Calculated properties

Crystal	Symmetry	System	Functional	Remark	Result
La<sub>10</sub>In<sub>3</sub>Sb<sub>3</sub>	P-62m, hexagonal	-	DFT-r2SCAN	-	formation energy -0.84 eV/atom
interface of KTaO<sub>3</sub> with Sr<sub>0.5</sub>Pb<sub>0.5</sub>SnO<sub>3</sub> on SrSnO<sub>3</sub>(001)	-	-	a dielectric-dependent hybrid + spin-orbit coupling	-	barrier height for holes going from KTaO<sub>3</sub> to Sr<sub>0.5</sub>Pb<sub>0.5</sub>SnO<sub>3</sub> -0.542 eV; calculated E<sub>g</sub>(KTaO<sub>3</sub>) 3.658 eV; calculated E<sub>g</sub>(Sr<sub>0.5</sub>Pb<sub>0.5</sub>SnO<sub>3</sub>) 3.318 eV
Rh<sub>4</sub>Sn<sub>7</sub>Pb	P-43m, cubic	-	DFT-PBEsol	-	atomic volume 21.4 Å^3/atom
NiGe2	Cmce	-	DFT-r2SCAN	-	ε<sub>1</sub> at 633 nm 7.3; Im(ε) at 633 nm 27
MgCdTe2	Pmc21	Te on Cd's site	r²SCAN+rVV10 with HSE06 band edges	-	zero-phonon line (ZPL) for hole capture at q = -2 1.48 eV; Franck–Condon shift for hole capture at charge -2 0.35 eV; average phonon energy for hole capture in charge state -2 16 meV; classical nonradiative hole-trapping barrier (defect charge -2 before capture) 0.90 eV; PL peak position for radiative hole capture by the -2 charge state 1.13 eV; luminescence band width at 300 K for capture of a hole by the defect with charge -2 0.32 eV
Ac<sub>4</sub>CuO<sub>7</sub>	C2/m, monoclinic	-	r²SCAN+U	-	avg. Bader charge (Cu) 0.95 e; avg. Bader charge (Ac) 2.22 e; avg. Bader charge (O) -1.41 e
ordered CuIn<sub>0.75</sub>Al<sub>0.25</sub>Se<sub>2</sub>	P1, triclinic	hole carriers	r²SCAN + spin-orbit coupling	The undoped crystal's own electrons and holes change the coefficient by 10 μV/K or more up to 10¹⁹ per cm³ at 600 K and up to 10²⁰ at 900 K, and the second set's often at heavier doping and lower temperature too. Those values, of which some even have their sign reversed, hang on the gap, and on giving electrons and holes the same relaxation time. r2SCAN usually makes a gap too narrow. HSE06 gives these bands a gap of 1.01 eV	thermopower S with 1e+18 carriers/cm³ at 900 K -135 uV/K; thermopower S with 1e+19 carriers/cm³ at 900 K 16 uV/K; thermopower S with 1e+20 carriers/cm³ at 900 K 316 uV/K; thermopower S with 1e+21 carriers/cm³ at 900 K 153 uV/K
Pd<sub>7</sub>Ga<sub>3</sub>	C2/m, monoclinic	-	DFT-r2SCAN	-	elastic modulus c<sub>46</sub> -4.9 GPa
NaSm<sub>3</sub>SiS<sub>7</sub>(11-20) surface	P6<sub>3</sub>, hexagonal	terminated by a half-occupied layer of Na<sub>2</sub>Si<sub>2</sub>S<sub>2</sub> over 2 S	DFT-r2SCAN	4f levels left out	position of filled surface states above the valence band edge 0.56 eV; isotropic surface stress f (tensile positive) 0.5 N/m
PbGeTe4	I422	-	DFT-r2SCAN	-	lowest optical phonon frequency at Γ (imaginary shown as negative) -113.3 1/cm
Mg<sub>2</sub>CoNiAs<sub>2</sub>	Ibam, orthorhombic	-	DFT-r2SCAN	-	DOS(E<sub>F</sub>) 0.47 per eV per atom
Mg<sub>3</sub>Rh<sub>2</sub>Cu	Cmmm, orthorhombic	-	DFT-r2SCAN	-	atomic volume 14.8 Å^3/atom